With PBEsol, we obtain for Ag12Sn2BiSb (space group I4/mmm) a unit cell volume (32 atoms) of 595.8 Å³.
With PBEsol, we obtain for Ga3AlN2P2 (space group Cmm2) a unit cell volume of 243.7 Å³ and a number of atoms in the cell of 16.
With PBEsol, we obtain for intermetallic NbWCoCu (space group Pmm2) a unit cell volume of 53.92 Å³ and a number of formula units Z of 1.
Calculations on intermetallic ScAgZn10 (space group Pmmm) with r2SCAN yield a unit cell volume (Z = 1) of 187.4 Å³.
With r2SCAN, we obtain for intermetallic ScAgAlSn (space group Pmmm) a unit cell volume of 77.57 Å³ and a number of atoms in the cell of 4.
Calculations on CrMoF6 (space group R-3) with PBEsol yield a unit cell volume (hexagonal axes, 24 atoms) of 303.4 Å³.
Calculations on LiMnCrF6 (lithium manganese chromium fluoride) (space group R3) with r2SCAN yield a unit cell volume (hexagonal axes) of 332.4 Å³, a number of formula units Z of 3 and a volume per atom of 12.31 Å³.
With PBEsol, we obtain for Zr5S4 (zirconium sulfide) (space group I4/m) a unit cell volume of 358.3 Å³, a number of formula units Z of 2 and a volume per atom of 19.91 Å³.
With PBEsol, we obtain for NaRbTeSe (space group P3m1) a unit cell volume of 145.9 Å³ and a number of atoms in the cell of 4.
With PET-OMat-S (machine-learned potential), we obtain for Ta4Nb4Mo (space group I4/mmm) a unit cell volume of 323.0 Å³ and a number of atoms in the cell of 18.
With GFN1-xTB (tight binding), we obtain for In2PAs (space group R3m) a unit cell volume (hexagonal axes, 12 atoms) of 326.9 Å³.
Calculations on Ga4In4P5As3 (space group Cm) with PBE yield a unit cell volume of 788.3 Å³, a number of formula units Z of 2 and a volume per atom of 24.63 Å³.
With r²SCAN+rVV10, we obtain for AlVP4O14 (space group P-1) a unit cell volume of 521.2 Å³ and a number of formula units Z of 2.
Calculations on TlBa2LaCu2O7 (space group Pmm2) with r²SCAN+U yield a unit cell volume (13 atoms) of 195.0 Å³.
With PET-OMAD-S (machine-learned potential), we obtain for cadmium bromide (space group I-42d) a unit cell volume of 413.3 Å³ and a number of formula units Z of 4.
With PET-OMat-S (machine-learned potential), we obtain for intermetallic TiMo8 (space group I4/mmm) a unit cell volume (Z = 2) of 284.0 Å³ and a volume per atom of 15.78 Å³.
Calculations on La2O3 (space group R-3c) with r2SCAN yield a unit cell volume (hexagonal axes, 30 atoms) of 528.9 Å³ and a volume per atom of 17.63 Å³.
With r2SCAN, we obtain for intermetallic Fe3Co2Al3 (space group R3m) a unit cell volume (hexagonal axes, 24 atoms) of 277.2 Å³.
Calculations on K3GaP2 (potassium gallium phosphide) (space group Ibam) with HSE06 yield a unit cell volume (Z = 4) of 705.8 Å³.
Calculations on CsNaHgS2 (cesium sodium mercury sulfide) (space group I-4m2) with vdW-DF-C09 yield a unit cell volume of 265.3 Å³ and a number of formula units Z of 2.
With PBE, we obtain for delafossite CuAlO2 (space group R-3m) a unit cell volume (hexagonal axes) of 123.1 Å³ and a number of atoms in the cell of 12.
With r²SCAN+U+rVV10, we obtain for In4CrCl7 (indium chromium chloride) (space group C2/m) a unit cell volume of 628.8 Å³, a number of formula units Z of 2 and a volume per atom of 26.20 Å³.
With SOGGA, we obtain for MgRaPH (space group P3m1) a unit cell volume of 85.80 Å³ and a number of atoms in the cell of 4.
Calculations on Ga2HgSiSb4 (space group I-42m) with r²SCAN+rVV10 yield a unit cell volume of 465.9 Å³ and a number of atoms in the cell of 16.